r2SCAN gives BaGaF5 (No. 4) a pressure coefficient of the band gap dE_g/dP of 52.1 meV/GPa, a computed band-gap deformation potential dE_g/d ln V of -2.49 eV, a computed V(∂E_g^dir/∂V) of -2.49 eV and a B of 47.8 GPa.
r2SCAN predicts that IrIn2Ga (No. 141) has a pressure coefficient of the band gap dE_g/dP of -12.6 meV/GPa, a computed band-gap deformation potential dE_g/d ln V of 0.90 eV, a computed V(∂E_g^dir/∂V) of 1.61 eV and a B of 71.2 GPa.
r2SCAN gives tetragonal zircon BiVO4 a pressure coefficient of the band gap dE_g/dP of -45.5 meV/GPa, a computed band-gap deformation potential dE_g/d ln V of 5.52 eV, a computed V(∂E_g^dir/∂V) of 5.56 eV and a B of 121 GPa. In the lab, BiVO4 (C2/c) shows a bulk modulus of 150 GPa.
r2SCAN predicts that KVO3 (No. 57) has a pressure coefficient of the band gap dE_g/dP of 1.8 meV/GPa, a computed band-gap deformation potential dE_g/d ln V of -0.06 eV, a computed V(∂E_g^dir/∂V) of -0.14 eV and a B of 31.9 GPa. As measured, KVO3 (Pbcm) has a bulk modulus of 84.7 GPa (single crystal, linear P-V fit, diamond-anvil single-crystal XRD).
r2SCAN gives TiMnRhGe (F-43m) a pressure coefficient of the band gap dE_g/dP of 6.0 meV/GPa, a computed band-gap deformation potential dE_g/d ln V of -1.33 eV, a computed V(∂E_g^dir/∂V) of -0.62 eV and a B of 223 GPa.
r2SCAN predicts that CaGa2O4 (No. 14) has a pressure coefficient of the band gap dE_g/dP of 32.8 meV/GPa, a computed band-gap deformation potential dE_g/d ln V of -2.71 eV, a computed V(∂E_g^dir/∂V) of -2.71 eV and a B of 82.5 GPa.
r2SCAN predicts that filled skutterudite ThFe4P12 has a pressure coefficient of the band gap dE_g/dP of -8.4 meV/GPa, a computed band-gap deformation potential dE_g/d ln V of 1.44 eV, a computed V(∂E_g^dir/∂V) of 1.44 eV and a B of 171 GPa.
r2SCAN predicts that HfTaO3N (No. 4) has a pressure coefficient of the band gap dE_g/dP of -3.1 meV/GPa, a computed band-gap deformation potential dE_g/d ln V of 0.73 eV, a computed V(∂E_g^dir/∂V) of 0.33 eV and a B of 239 GPa.
r2SCAN gives SbO(SO4) (No. 2) a pressure coefficient of the band gap dE_g/dP of -4.3 meV/GPa, a computed band-gap deformation potential dE_g/d ln V of 0.16 eV, a computed V(∂E_g^dir/∂V) of -0.08 eV and a B of 36.4 GPa.
r2SCAN gives AgInHfS3 (Cmcm) a pressure coefficient of the band gap dE_g/dP of -31.9 meV/GPa, a computed band-gap deformation potential dE_g/d ln V of 1.50 eV, a computed V(∂E_g^dir/∂V) of 0.61 eV and a B of 46.9 GPa.
r2SCAN+rVV10 predicts that CdS (No. 87) has a pressure coefficient of the band gap dE_g/dP of 13.5 meV/GPa, a computed band-gap deformation potential dE_g/d ln V of -0.60 eV, a computed V(∂E_g^dir/∂V) of -0.60 eV and a B of 44.7 GPa. Measurements on CdS (P63mc) find a pressure slope of the gap of 45 meV/GPa (direct). Measurements on CdS (greenockite, P63mc) find a bulk modulus of 60.7 GPa (single crystal, 298 K, adiabatic, constant electric field).
r2SCAN predicts that augelite (Al2(PO4)(OH)3) has a pressure coefficient of the band gap dE_g/dP of 64.3 meV/GPa, a computed band-gap deformation potential dE_g/d ln V of -6.16 eV, a computed V(∂E_g^dir/∂V) of -5.98 eV and a B of 95.7 GPa.
r2SCAN predicts that Pr4Si2O7Se3 (I41/amd) (remark: 4f levels left out) has a pressure coefficient of the band gap dE_g/dP of 9.3 meV/GPa, a computed band-gap deformation potential dE_g/d ln V of -1.03 eV, a computed V(∂E_g^dir/∂V) of -0.48 eV and a B of 111 GPa.
r2SCAN+U gives Sr8Cr3RuO16 (I422) a pressure coefficient of the band gap dE_g/dP of -13.1 meV/GPa, a computed band-gap deformation potential dE_g/d ln V of 1.78 eV, a volume dependence of the magnetic moment, ∂ln m/∂ln V of 0.50 and a B of 136 GPa.
r2SCAN+rVV10 predicts that Ba2MgP2 (Cmc21) has a pressure coefficient of the band gap dE_g/dP of -24.2 meV/GPa, a computed band-gap deformation potential dE_g/d ln V of 1.02 eV, a computed V(∂E_g^dir/∂V) of 0.58 eV and a B of 41.9 GPa.
r2SCAN+rVV10 predicts that Cs2Hg3I8·H2O (No. 8) has a pressure coefficient of the band gap dE_g/dP of -74.0 meV/GPa, a computed band-gap deformation potential dE_g/d ln V of 0.92 eV, a computed V(∂E_g^dir/∂V) of 0.92 eV and a B of 12.4 GPa.
r2SCAN+rVV10 gives TlLuTe2 (No. 166) a pressure coefficient of the band gap dE_g/dP of -136 meV/GPa, a computed band-gap deformation potential dE_g/d ln V of 5.10 eV, a computed V(∂E_g^dir/∂V) of 4.02 eV and a B of 37.6 GPa.
r2SCAN+rVV10 gives KSrPS4 (No. 62) a pressure coefficient of the band gap dE_g/dP of -71.4 meV/GPa, a computed band-gap deformation potential dE_g/d ln V of 1.61 eV, a computed V(∂E_g^dir/∂V) of 1.76 eV and a B of 22.6 GPa.
r2SCAN gives Ba(ClO4)2 (No. 70) a pressure coefficient of the band gap dE_g/dP of 104 meV/GPa, a computed band-gap deformation potential dE_g/d ln V of -4.19 eV, a computed V(∂E_g^dir/∂V) of -4.19 eV and a B of 40.2 GPa.
r2SCAN+rVV10 gives C9H18ClN (No. 4) a pressure coefficient of the band gap dE_g/dP of 268 meV/GPa, a computed band-gap deformation potential dE_g/d ln V of -3.56 eV, a computed V(∂E_g^dir/∂V) of -3.71 eV and a B of 13.3 GPa.
r2SCAN predicts that Ba2NiN2 (No. 139) has a pressure coefficient of the band gap dE_g/dP of -21.7 meV/GPa, a computed band-gap deformation potential dE_g/d ln V of 1.39 eV, a computed V(∂E_g^dir/∂V) of 1.71 eV, a volume dependence of the magnetic moment, ∂ln m/∂ln V of 0.22 and a B of 64.1 GPa.
r2SCAN predicts that Bi2O2(SeO4) (No. 68) has a pressure coefficient of the band gap dE_g/dP of 1.4 meV/GPa, a computed band-gap deformation potential dE_g/d ln V of -0.16 eV, a computed V(∂E_g^dir/∂V) of -0.12 eV and a B of 116 GPa.
r2SCAN gives SrY2GeN4 (No. 63) a pressure coefficient of the band gap dE_g/dP of 0.5 meV/GPa, a computed band-gap deformation potential dE_g/d ln V of -0.07 eV, a computed V(∂E_g^dir/∂V) of 0.53 eV and a B of 136 GPa.
r2SCAN+U predicts that BaFeBP2O9 (No. 2) has a pressure coefficient of the band gap dE_g/dP of 9.5 meV/GPa, a computed band-gap deformation potential dE_g/d ln V of -0.88 eV, a computed V(∂E_g^dir/∂V) of -0.96 eV, a volume dependence of the magnetic moment, ∂ln m/∂ln V of 0.02 and a B of 91.9 GPa.